Calculated properties

- Ag4HfSc3 [I4/mmm], ordering with I4/mmm symmetry, 42% of pairs unlike: TM (remark: doubtful: it includes the strain energy of another functional's geometry) energy per atom referenced to the P4/mmm atomic arrangement 2.898 meV/atom